Simulation summary

## AlTi3Ru2 (space group Amm2, no. 38)
DFT (r2SCAN) results
conventional cell volume (12 atoms): 180.4 Å³

## TmRbSe2 (space group R-3m, no. 166)
DFT (PBEsol) results
conventional cell volume (hexagonal axes): 353.2 Å³
number of formula units Z: 3

## Pd2GeSi (space group Pmma)
optB88-vdW results
conventional cell volume: 126.7 Å³
number of formula units Z: 2
volume per atom: 15.83 Å³

## Cu2ZnBaP2 (space group P-3m1, no. 164)
DFT (PBEsol) results
conventional cell volume (6 atoms): 104.5 Å³

## CrMn2Se6 (space group C2/m, no. 12)
r2SCAN+rVV10 results
conventional cell volume: 383.0 Å³
number of formula units Z: 2
volume per atom: 21.28 Å³

## In2Lu (space group P6/mmm, no. 191)
DFT (PBEsol) results
conventional cell volume (3 atoms): 70.33 Å³

## U3SrK4O12 (space group Im-3m, no. 229)
DFT (PBE) results
conventional cell volume (40 atoms): 675.2 Å³
volume per atom: 16.88 Å³

## Pd2Ni2GeSi (space group P4mm, no. 99)
DFT (r2SCAN) results
conventional cell volume: 78.18 Å³
number of formula units Z: 1
volume per atom: 13.03 Å³

## Rh3CaGe2 (space group P6/mmm, no. 191)
DFT (r2SCAN) results
conventional cell volume (Z = 1): 102.1 Å³

## Mo3Zn2O8 (space group P63mc, no. 186)
r2SCAN+U results
conventional cell volume: 286.0 Å³
number of formula units Z: 2

## trititanium aluminide (space group I4/mmm, no. 139)
DFT (PBEsol) results
conventional cell volume: 129.4 Å³
number of formula units Z: 2
volume per atom: 16.18 Å³

## NbMg5O6 (space group C2/m, no. 12)
HISS results
conventional cell volume: 233.4 Å³
number of atoms in the cell: 24

## wurtzite indium phosphide
PET-MAD-S 1.6 (machine-learned potential) results
conventional cell volume (4 atoms): 102.9 Å³

## RhSr4SbO8 (space group C2/m, no. 12)
MACE-MPA-0 (machine-learned potential) results
conventional cell volume: 413.6 Å³
number of formula units Z: 2

## FeLa3O5 (space group C2/m, no. 12)
r2SCAN+U results
conventional cell volume: 628.9 Å³
number of formula units Z: 4

## Hf6O (space group P-31m)
WC results
conventional cell volume (Z = 1): 132.8 Å³

## W8Pr4Si8C3 (space group P4/mmm, no. 123)
DFT (r2SCAN) results
conventional cell volume: 387.8 Å³
number of atoms in the cell: 23

## SnCo2Fe2Mn2Si (space group P-4m2, no. 115)
hybrid DFT (HSE06) results
remark: doubtful
conventional cell volume: 111.0 Å³
number of formula units Z: 1

## Ba3Ag3Au2 (space group Cmcm)
DFT (r2SCAN) results
conventional cell volume (Z = 4): 990.7 Å³

## ScBiO4 (space group P2/c, no. 13)
r2SCAN+rVV10 results
conventional cell volume: 150.0 Å³
number of atoms in the cell: 12

## Sn2Zr (space group Fddd, no. 70)
DFT (r2SCAN) results
conventional cell volume: 547.0 Å³
number of atoms in the cell: 24

## CoSn2 (space group I4/mcm)
DFT (r2SCAN) results
conventional cell volume (Z = 4): 216.2 Å³

## D0a Cu3Ti
DFT (r2SCAN) results
conventional cell volume: 100.8 Å³
number of atoms in the cell: 8

## Zn3MgO4 (space group P3m1, no. 156)
DFT (PBEsol) results
conventional cell volume: 94.89 Å³
number of formula units Z: 1

## Ti6Cs2O13 (space group C2/m, no. 12)
hybrid DFT (HSE06) results
conventional cell volume (Z = 2): 561.1 Å³

## LiErO2 (space group I41/amd)
DFT (r2SCAN) results
conventional cell volume (16 atoms): 196.3 Å³

## Mo2TaCuS6 (space group P63/mcm, no. 193)
DFT (PBE) results
conventional cell volume: 347.6 Å³
number of formula units Z: 2

## strontium iodide (space group I41/amd, no. 141)
r2SCAN+rVV10 results
conventional cell volume: 571.3 Å³
number of formula units Z: 4

## Ni3Ir8 (space group C2/m, no. 12)
DFT (r2SCAN) results
conventional cell volume: 294.0 Å³
number of atoms in the cell: 22

## Cu2YKP2 (space group P-3m1, no. 164)
r2SCAN+rVV10 results
conventional cell volume: 118.7 Å³
number of formula units Z: 1

## CdHg2ZnS4 (space group C2)
SevenNet-0 (machine-learned potential) results
conventional cell volume: 401.3 Å³
number of formula units Z: 2
volume per atom: 25.08 Å³

## CuMoTiHf (space group Imm2, no. 44)
DFT (r2SCAN) results
conventional cell volume: 129.3 Å³
number of atoms in the cell: 8